Simulation summary

Formula, Symmetry, Theory, Sc 3d electron count per atom (filled states), Band center ε_3d − EF of occupied Sc states [eV], Pd 4d electron count per atom (filled states), Band center ε_4d − EF of occupied Pd states [eV], In 5s electron count per atom (filled states), Band center ε_5s − EF of occupied In states [eV]
monoclinic In5Pd2Sc4, P2/m, DFT-r2SCAN, 1.8, -1.95, 9.2, -3.75, 1.2, -5.64